ordered W0.5Mo0.5Ru in Pmmm, no. 47, on the lattice of WMoPt2 | PET-OMAD-S (machine-learned potential) | lowest Γ-point phonon frequency excluding acoustic modes (imaginary reported as negative) -31.76 1/cm